Calculations on Cs2Au3S2I (R-3m) with PBE yield a density of 5.40 g cm⁻³, an energy above the lowest-energy combination of other phases of 13 meV/atom and a cohesive energy (E_coh) of 3.02 eV/atom.
With r²SCAN, we obtain for BiSn2Te2 (R3m) a spectral bandwidth of optical hyperbolicity of 0.00 eV, a CIELAB chroma of 6, a color coordinate L* of 84, an a* of 6, a CIELAB b* of 0.00 and a minimum ħω_p over polarizations of 5.62 eV.